[r²SCAN] BeCN₂ [I4̄m2]: centre wavenumber of the strongest Raman band = 1376 cm⁻¹, % of total integrated Raman intensity in the dominant peak = 80, scattering efficiency of the strongest Raman-active phonon = 370 ×10⁻⁹ per cm per sr, Raman scattering efficiency dS/dΩ summed over all modes = 460 ×10⁻⁹ per cm per sr, average high-frequency dielectric constant ε_∞ = 3.49
[r²SCAN] pyrite-type GeN₂: centre wavenumber of the strongest Raman band = 965 cm⁻¹, % of total integrated Raman intensity in the dominant peak = 92, scattering efficiency of the strongest Raman-active phonon = 500 ×10⁻⁹ per cm per sr, Raman scattering efficiency dS/dΩ summed over all modes = 540 ×10⁻⁹ per cm per sr, average high-frequency dielectric constant ε_∞ = 6.70
[r²SCAN] BaAg₂ [P6/mmm]: centre wavenumber of the strongest Raman band = 126 cm⁻¹
[r²SCAN] TaNbO5 [Cc]: centre wavenumber of the strongest Raman band = 478 cm⁻¹, % of total integrated Raman intensity in the dominant peak = 14, scattering efficiency of the strongest Raman-active phonon = 330 ×10⁻⁹ per cm per sr, Raman scattering efficiency dS/dΩ summed over all modes = 2400 ×10⁻⁹ per cm per sr, average high-frequency dielectric constant ε_∞ = 5.09
[r²SCAN] KCd(CO3)F [P-6c2]: centre wavenumber of the strongest Raman band = 267 cm⁻¹, % of total integrated Raman intensity in the dominant peak = 36, scattering efficiency of the strongest Raman-active phonon = 58 ×10⁻⁹ per cm per sr, Raman scattering efficiency dS/dΩ summed over all modes = 160 ×10⁻⁹ per cm per sr, average high-frequency dielectric constant ε_∞ = 2.52
[r²SCAN] Ca₈N₄Se [F4̄3m]: centre wavenumber of the strongest Raman band = 332 cm⁻¹, % of total integrated Raman intensity in the dominant peak = 34, scattering efficiency of the strongest Raman-active phonon = 7900 ×10⁻⁹ per cm per sr, Raman scattering efficiency dS/dΩ summed over all modes = 23000 ×10⁻⁹ per cm per sr, average high-frequency dielectric constant ε_∞ = 7.85
[r²SCAN] SrB₁₂H₁₂ [P31c]: centre wavenumber of the strongest Raman band = 2609 cm⁻¹, % of total integrated Raman intensity in the dominant peak = 24, scattering efficiency of the strongest Raman-active phonon = 250 ×10⁻⁹ per cm per sr, Raman scattering efficiency dS/dΩ summed over all modes = 1000 ×10⁻⁹ per cm per sr, average high-frequency dielectric constant ε_∞ = 2.95
[r²SCAN] CdTiO3 [Pmc21]: centre wavenumber of the strongest Raman band = 195 cm⁻¹, % of total integrated Raman intensity in the dominant peak = 15, scattering efficiency of the strongest Raman-active phonon = 1700 ×10⁻⁹ per cm per sr, Raman scattering efficiency dS/dΩ summed over all modes = 11000 ×10⁻⁹ per cm per sr, average high-frequency dielectric constant ε_∞ = 6.20
[r²SCAN] MgZn₂S₃ [Cmc2₁]: centre wavenumber of the strongest Raman band = 126 cm⁻¹, % of total integrated Raman intensity in the dominant peak = 16, scattering efficiency of the strongest Raman-active phonon = 8.6 ×10⁻⁹ per cm per sr, Raman scattering efficiency dS/dΩ summed over all modes = 52 ×10⁻⁹ per cm per sr, average high-frequency dielectric constant ε_∞ = 4.77